Compound & Space group & Functional & Result \\
\hline
AgPN2 & I-42d & PET-MAD-S 1.6 (machine-learned potential) & minimum optical phonon frequency ω$_{min}$ at the Γ point (imaginary modes negative) 85.37 1/cm \\
Bi$_{2}$ClLuO$_{4}$ & P4/mmm, tetragonal & GGA-PBEsol & minimum optical phonon frequency ω$_{min}$ at the Γ point (imaginary modes negative) 57.38 1/cm; average lattice thermal conductivity at room temperature 5.979 W m⁻¹ K⁻¹; in-plane (⊥ c) lattice thermal conductivity at room temperature 8.387 W m⁻¹ K⁻¹; lattice thermal conductivity in the c direction at room temperature 1.163 W m⁻¹ K⁻¹; Tr(κ$_{L}$)/3 at room temperature with zero isotopic mass variance 6.000 W m⁻¹ K⁻¹ \\